First-principles data

| formula | space group | method | position of the reflectivity dip [nm] | reflectivity at the bottom of the spectral dip [%] |
|---|---|---|---|---|
| hexagonal Mg2RhIn3 | #194 | DFT (r2SCAN) | 650 | 59 |
| tetragonal La2MgIr4Si3 | #115 | DFT (r2SCAN) | 580 | 45 |
| orthorhombic La2In3Ga | #25 | DFT (r2SCAN) | 510 | 42 |
| tetragonal Lu2Cu2In | #127 | DFT (r2SCAN) | 480 | 42 |
| tetragonal Zr2Rh2Sn | #127 | DFT (r2SCAN) | 480 | 48 |
| ZrRh5P | P4/mmm | DFT (r2SCAN) | 560 | 50 |
| Sr2Sn3 | P4/mbm | DFT (r2SCAN) | 440 | 40 |
| CaZn6Ga6 | Immm | DFT (r2SCAN) | 490 | 78 |
| tetragonal ZrTi2CuN | #123 | DFT (r2SCAN) | 530 | 47 |
| monoclinic AgCoSe2 | #12 | DFT (r2SCAN) | 450 | 36 |
| HfCo2Ir | P4/mmm | DFT (r2SCAN) | 720 | 53 |
| monoclinic Sc6Sb2TeSe3 | #12 | DFT (r2SCAN) | 570 | 30 |
| HfNiPdAl | P63mc | DFT (r2SCAN) | 610 | 35 |
| tetragonal Ti3Mn | #123 | DFT (r2SCAN) | 740 | 48 |
| orthorhombic SrCuZn2Ga | #44 | DFT (r2SCAN) | 650 | 70 |
| hexagonal Nb4ZnC2As | #187 | DFT (r2SCAN) | 470 | 47 |
| cubic MgTiCo4 | #216 | DFT (r2SCAN) | 520 | 55 |
| orthorhombic ErAsSe | #62 | DFT (r2SCAN) | 420 | 30 |
| hexagonal YHf5 | #189 | DFT (r2SCAN) | 690 | 52 |
| rhombohedral CeSmN2 | #166 | DFT (r2SCAN) | 500 | 22 |
| tetragonal Cu3Al | #139 | DFT (r2SCAN) | 540 | 36 |
| Sc2IrPd | P4/mmm | DFT (r2SCAN) | 410 | 28 |
| orthorhombic MnNiZn | #44 | DFT (r2SCAN) | 580 | 42 |
| tetragonal Nb2RhAu | #123 | DFT (r2SCAN) | 420 | 52 |
| hexagonal CaRuB | #187 | DFT (r2SCAN) | 420 | 43 |
| tetragonal Y2AsSe | #123 | DFT (r2SCAN) | 690 | 11 |
| tetragonal Sr2RhZn3Ge4 | #115 | DFT (r2SCAN) | 560 | 46 |
| cubic cerium dialuminide (CeAl2) | #227 | DFT (r2SCAN) | 630 | 53 |
| tetragonal Ca2Cu3AgSb4 | #115 | DFT (r2SCAN) | 680 | 34 |
| tetragonal Sr2Ag4AlSn3 | #115 | DFT (r2SCAN) | 490 | 39 |
| BaMgAg4In2 | R-3m | DFT (r2SCAN) | 560 | 53 |
| tetragonal Ca2PdGa10 | #139 | DFT (r2SCAN) | 740 | 54 |